Simulation summary

At the vdW-DF3-opt2 level, ScYInGa (space group P4mm) shows a V/N of 22.1 A^3/atom. At the r2SCAN level, MgNiPt₂ (space group P4/mmm, #123) shows a magnitude of e²qQ/h at the Ni site of 23.6 MHz and a highest zero-field quadrupole resonance frequency of the Ni nuclei of 11.8 MHz. At the HISS+SOC level, ZnZr₃ (space group P6̄m2, #187) shows a lowest optical-branch frequency at the BZ center (negative for an imaginary mode) of 59.76 cm-1. According to r²SCAN shifted to the HSE06 gap, garnet-type Ca₃In₂Ge₃O₁₂ has a RI (long-wavelength limit) of 1.82, an ε_∞ of 3.31, a n at 589 nm of 1.85, a constringence of 44, a direct optical absorption onset E_onset at 1 μm⁻¹ of 4.90 eV and a calculated absorption onset relative to the band gap of 0.29 eV. According to r2SCAN, Li₄Ca₃Si₂N₆ (space group C2/m, #12) (temperature: 600 K) has a κ_lat (a axis) of 2.6 W/m-K, a κ_L,b of 2.3 W/m-K and a κ_L,c of 2.5 W/m-K. At the HSE06 level, interstitial H in amorphous La2Si2O7 (remark: this method missed its lab check; a learned potential made the glass; only 2 of 6 sites gave a value) shows a σ of the vertical level E − E_V over sites, q = 0 → -1 of 0.07 eV. At the MACE-MPA-0 (machine-learned potential) level, BaGaPO (space group P3m1, #156) shows a single-crystal elastic constant C44 of 32.69 GPa, a Poisson's ratio (Voigt–Reuss–Hill average) of 0.294, a longitudinal acoustic velocity (polycrystalline average) of 4.237 km s⁻¹, a transverse wave speed c_T in a polycrystalline solid of 2.290 km s⁻¹ and a Debye temperature derived from elastic moduli of 272.1 K. According to HSE06, K3YbV2O8 (space group P-3m1) has a calculated E_gap of 4.81 eV. According to r²SCAN+rVV10, Cs₈H₅F₃ (space group R3̄m, #166) has a CBM effective mass of 0.69 m₀. According to r²SCANh, Ga₆P₃AsSb₂ (space group P3m1, #156) has a calculated E_gap of 0.40 eV. At the r2SCAN level, MgAg₄Al₂ (space group I4/mmm, #139) shows a ρλ along the worst axis of 15.3 ×10⁻¹⁶ Ω m². At the r2SCAN level, Sr₂YbNbO₆ (space group P2₁/c, #14) (temperature: 300 K) shows a κ_L along a in a single 100 nm grain of 2.3 W/m-K, a b-axis lattice thermal conductivity of a single 100 nm grain of 2.2 W/m-K and a lattice contribution to the thermal conductivity along c within one grain of size 100 nm of 2.3 W/m-K.